Simulation summary

Compound  Space group  Theory  Result
In2HfBr6  C2/m  r²SCAN  cell volume V (Z = 2) 596.1 Å³
monoclinic BiGeC2NH8S4  P21  r²SCAN+rVV10  cell volume V 466.1 Å³; number of formula units Z 2